Computed values

Formula	Space group	System	Method	Result
CrPd9Bi2	P4/mmm	-	r2SCAN + SOC	anisotropy constant K -0.74 MJ/m³; magnetocrystalline anisotropy energy -0.91 meV per magnetic atom
HfZr2S2Se4	P3m1	at 3 GPa	HSE06+D3(BJ)	calculated minimum direct band gap 1.465 eV